First-principles data

Task: estimate the PET-MAD-S 1.6+D3(BJ) (machine-learned potential) result for C4H10N2O4 (P212121).
Answer: unit cell volume (80 atoms) 620.1 Å³

Q: What does MACE-MPA-0 (machine-learned potential) give for AuCuSn₂ (#44)?
A: The unit cell volume is 347.3 Å³ and the number of formula units Z is 4.

Q: What does PET-OMAD-S (machine-learned potential) give for SC16 GaAs?
A: The unit cell volume (Z = 8) is 334.3 Å³.

Task: estimate the PET-OMat-S (machine-learned potential) result for Ag₁₀CoNi (#139).
Answer: unit cell volume (24 atoms) 399.8 Å³ and volume per atom 16.66 Å³

Q: What does GGA-PBE give for Mn₃Se₂ (#99) (remark: doubtful)?
A: The unit cell volume (Z = 1) is 88.09 Å³ and the volume per atom is 17.62 Å³.

Q: What does LDA give for ZrWN (#74)?
A: The unit cell volume (12 atoms) is 156.8 Å³ and the volume per atom is 13.07 Å³.

Task: estimate the r²SCAN result for HfPd₂Ag (#139).
Answer: unit cell volume 131.5 Å³ and number of atoms in the cell 8

Task: estimate the HSE result for CoPt2Al4 (C2/m).
Answer: unit cell volume (Z = 2) 202.9 Å³